Simulation summary

With r2SCAN shifted to the HSE06 gap, we obtain for trigonal TlScCr2O8 (P-3m1) a refractive index at long wavelengths of 2.06, an electronic permittivity of 4.26, a refractive index at 589 nm of 2.16, a birefringence at long wavelengths of 0.006, a birefringence at 589 nm of 0.009 and a Abbe number of 15.
Calculations on cubic Pb2Cm2O7 (Fd-3m) with r2SCAN shifted to the HSE06 gap yield a refractive index at long wavelengths of 2.24, an electronic permittivity of 5.00, a refractive index at 589 nm of 2.37, an onset of direct absorption at 1 per μm of 2.29 eV, a calculated onset above band gap of 0.68 eV and an onset of direct absorption at 10 per μm of 3.68 eV.
With r2SCAN shifted to the HSE06 gap, we obtain for monoclinic Ac4TiO4Se4 (C2/m) a refractive index at long wavelengths of 2.40, an electronic permittivity of 5.77, a refractive index at 589 nm of 2.65, a birefringence at long wavelengths of 0.332, a birefringence at 589 nm of 0.738 and an onset of direct absorption at 1 per μm of 1.61 eV.
Calculations on orthorhombic LiMgVO4 (Cmcm) with r2SCAN shifted to the HSE06 gap yield a refractive index at long wavelengths of 1.94, an electronic permittivity of 3.76, a refractive index at 589 nm of 1.98, a birefringence at long wavelengths of 0.075, a birefringence at 589 nm of 0.080 and a Abbe number of 29.
Calculations on Sc2CI2 (P-3m1) with r2SCAN+rVV10 shifted to the HSE06 gap yield a refractive index at long wavelengths of 2.90, an electronic permittivity of 8.43, a refractive index at 589 nm of 3.77, a birefringence at long wavelengths of 0.299, a birefringence at 589 nm of 0.820 and an onset of direct absorption at 1 per μm of 1.97 eV.
Calculations on trigonal Cs2Ce(PO4)2 (P-3m1) with r2SCAN shifted to the HSE06 gap yield a refractive index at long wavelengths of 1.68, an electronic permittivity of 2.83, a refractive index at 589 nm of 1.75, a birefringence at long wavelengths of 0.017, a birefringence at 589 nm of 0.026 and a Abbe number of 11.
With r2SCAN shifted to the HSE06 gap, we obtain for TlYO3 (R-3) a refractive index at long wavelengths of 2.13, an electronic permittivity of 4.55, a refractive index at 589 nm of 2.22, a birefringence at long wavelengths of 0.081, a birefringence at 589 nm of 0.084 and a Abbe number of 16.
With r2SCAN shifted to the HSE06 gap+SOC, we obtain for K2TeCl6 (P21/c) a refractive index at long wavelengths of 1.98, an electronic permittivity of 3.93, a refractive index at 589 nm of 2.09, a birefringence at long wavelengths of 0.005, a birefringence at 589 nm of 0.002 and a Abbe number of 11.
Calculations on monoclinic Na3CeY2Se6 (C2/m) with r2SCAN+rVV10 shifted to the HSE06 gap yield a refractive index at long wavelengths of 2.15, an electronic permittivity of 4.60, a refractive index at 589 nm of 2.21, a birefringence at long wavelengths of 0.096, a birefringence at 589 nm of 0.112 and a Abbe number of 23.
With r2SCAN+rVV10 shifted to the HSE06 gap, we obtain for Cs5SiAs3 (Pnma) a refractive index at long wavelengths of 2.53, an electronic permittivity of 6.39, a refractive index at 589 nm of 3.18, a birefringence at long wavelengths of 0.421, a birefringence at 589 nm of 1.081 and an onset of direct absorption at 1 per μm of 1.57 eV.
With r2SCAN+U shifted to the HSE06 gap, we obtain for orthorhombic manganese(III) arsenate (MnAsO4) (Cmmm) a refractive index at long wavelengths of 2.09, an electronic permittivity of 4.38, a refractive index at 589 nm of 2.15, a birefringence at long wavelengths of 0.284, a birefringence at 589 nm of 0.298 and a Abbe number of 23.
Calculations on Cs3TlCl6 (P21/c) with r2SCAN+rVV10 shifted to the HSE06 gap yield a refractive index at long wavelengths of 1.70, an electronic permittivity of 2.88, a refractive index at 589 nm of 1.73, a birefringence at long wavelengths of 0.009, a birefringence at 589 nm of 0.009 and a Abbe number of 26.
With r2SCAN shifted to the HSE06 gap, we obtain for rhombohedral Ca3SiO5 (R3m) a refractive index at long wavelengths of 1.73, an electronic permittivity of 2.98, a refractive index at 589 nm of 1.75, a birefringence at long wavelengths of 0.017, a birefringence at 589 nm of 0.017 and a Abbe number of 50. Measurements on Ca3SiO5 (R3m) find a refractive index of 1.718 (hatrurite, at 589 nm, along c) and a size of the birefringence of 0.006 (hatrurite, at 589 nm, approximate value, natural mineral).
Calculations on monoclinic SrCo2(PO4)2·2H2O (C2/m) with r2SCAN+U shifted to the HSE06 gap yield a refractive index at long wavelengths of 1.69, an electronic permittivity of 2.87, a refractive index at 589 nm of 1.71, a birefringence at long wavelengths of 0.039, a birefringence at 589 nm of 0.041 and a Abbe number of 64.
Calculations on Sr2Sn(OH)8 (P21/c) with r2SCAN+rVV10 shifted to the HSE06 gap yield a refractive index at long wavelengths of 1.64, an electronic permittivity of 2.67, a refractive index at 589 nm of 1.65, a birefringence at long wavelengths of 0.027, a birefringence at 589 nm of 0.029 and a Abbe number of 61.
With r2SCAN shifted to the HSE06 gap, we obtain for monoclinic calcium bismuth tantalate (CaBi2Ta2O9) (C2/m) a refractive index at long wavelengths of 2.20, an electronic permittivity of 4.82, a refractive index at 589 nm of 2.26, a birefringence at long wavelengths of 0.102, a birefringence at 589 nm of 0.117 and a Abbe number of 26.
Calculations on orthorhombic Mg2MnSe3 (Imm2) with r2SCAN+rVV10 shifted to the HSE06 gap yield a refractive index at long wavelengths of 2.17, an electronic permittivity of 4.72, a refractive index at 589 nm of 2.27, a birefringence at long wavelengths of 0.025, a birefringence at 589 nm of 0.037 and a Abbe number of 15.
Calculations on tetragonal Tl2SbOF5 (I4mm) with r2SCAN+rVV10 shifted to the HSE06 gap yield a refractive index at long wavelengths of 1.77, an electronic permittivity of 3.14, a refractive index at 589 nm of 1.81, a birefringence at long wavelengths of 0.027, a birefringence at 589 nm of 0.037 and a Abbe number of 28.
With r2SCAN shifted to the HSE06 gap, we obtain for Tl2MnHf2S6 (C2/m) a refractive index at long wavelengths of 2.67, an electronic permittivity of 7.15, a refractive index at 589 nm of 2.98, a birefringence at long wavelengths of 0.046, a birefringence at 589 nm of 0.090 and an onset of direct absorption at 1 per μm of 2.35 eV.
Calculations on BiCdI (P21/m) with r2SCAN shifted to the HSE06 gap+SOC yield a refractive index at long wavelengths of 3.37, an electronic permittivity of 11.4, a refractive index at 589 nm of 3.54, a birefringence at long wavelengths of 0.828, a birefringence at 589 nm of 1.381 and an onset of direct absorption at 1 per μm of 0.87 eV.
Calculations on monoclinic RbAgBiF5 (C2/c) with r2SCAN shifted to the HSE06 gap+SOC yield a refractive index at long wavelengths of 1.62, an electronic permittivity of 2.62, a refractive index at 589 nm of 1.65, a birefringence at long wavelengths of 0.038, a birefringence at 589 nm of 0.042 and a Abbe number of 29.
With r2SCAN shifted to the HSE06 gap, we obtain for cubic TlCeF6 (Fm-3m) a refractive index at long wavelengths of 1.98, an electronic permittivity of 3.91, a refractive index at 589 nm of 4.20, an onset of direct absorption at 1 per μm of 1.86 eV, a calculated onset above band gap of 0.77 eV and an onset of direct absorption at 10 per μm of 1.92 eV.
With r2SCAN shifted to the HSE06 gap, we obtain for BaAs2O6 (C2/c) a refractive index at long wavelengths of 1.78, an electronic permittivity of 3.16, a refractive index at 589 nm of 1.80, a birefringence at long wavelengths of 0.063, a birefringence at 589 nm of 0.065 and a Abbe number of 52.
Calculations on orthorhombic MgScO(BO3) (Pnma) with r2SCAN shifted to the HSE06 gap yield a refractive index at long wavelengths of 1.77, an electronic permittivity of 3.13, a refractive index at 589 nm of 1.79, a birefringence at long wavelengths of 0.016, a birefringence at 589 nm of 0.017 and a Abbe number of 54.
With r2SCAN+rVV10 shifted to the HSE06 gap, we obtain for rhombohedral KNaGa2Cl8 (R-3) a refractive index at long wavelengths of 1.68, an electronic permittivity of 2.81, a refractive index at 589 nm of 1.70, a birefringence at long wavelengths of 0.011, a birefringence at 589 nm of 0.012 and a Abbe number of 45.
Calculations on orthorhombic Ca5Si2As6 (Pbam) with r2SCAN shifted to the HSE06 gap yield a refractive index at long wavelengths of 3.13, an electronic permittivity of 9.77, a refractive index at 589 nm of 3.54, a birefringence at long wavelengths of 0.042, a birefringence at 589 nm of 0.114 and an onset of direct absorption at 1 per μm of 1.17 eV.
With r2SCAN+rVV10 shifted to the HSE06 gap, we obtain for trigonal KTlPaCl6 (P-31c) a refractive index at long wavelengths of 1.67, an electronic permittivity of 2.80, a refractive index at 589 nm of 1.70, a birefringence at long wavelengths of 0.027, a birefringence at 589 nm of 0.028 and a Abbe number of 41.
With r2SCAN shifted to the HSE06 gap, we obtain for monoclinic barium molybdate (BaMoO4) (P21/m) a refractive index at long wavelengths of 1.92, an electronic permittivity of 3.69, a refractive index at 589 nm of 1.96, a birefringence at long wavelengths of 0.077, a birefringence at 589 nm of 0.084 and a Abbe number of 34.
Calculations on monoclinic YBiS3 (P21/m) with r2SCAN shifted to the HSE06 gap+SOC yield a refractive index at long wavelengths of 2.79, an electronic permittivity of 7.81, a refractive index at 589 nm of 3.26, a birefringence at long wavelengths of 0.295, a birefringence at 589 nm of 0.575 and an onset of direct absorption at 1 per μm of 2.18 eV.
Calculations on orthorhombic Gd3AlS6 (Cmc21) with r2SCAN shifted to the HSE06 gap yield a refractive index at long wavelengths of 2.39, an electronic permittivity of 5.73, a refractive index at 589 nm of 2.52, a birefringence at long wavelengths of 0.049, a birefringence at 589 nm of 0.063 and a Abbe number of 14.
Calculations on monoclinic rubidium germanium chloride (RbGeCl3) (P21/m) with r2SCAN+rVV10 shifted to the HSE06 gap yield a refractive index at long wavelengths of 1.80, an electronic permittivity of 3.25, a refractive index at 589 nm of 1.85, a birefringence at long wavelengths of 0.080, a birefringence at 589 nm of 0.095 and a Abbe number of 25.
Calculations on β-NaTiO(PO4) with r2SCAN shifted to the HSE06 gap yield a refractive index at long wavelengths of 1.77, an electronic permittivity of 3.12, a refractive index at 589 nm of 1.80, a birefringence at long wavelengths of 0.064, a birefringence at 589 nm of 0.074 and a Abbe number of 28.